AM05 predicts that PbFe₂TiO₆ (R3, #146) ((0001) in-plane biaxial strain of +1%) has a maximum local spin moment of 3.476 μB.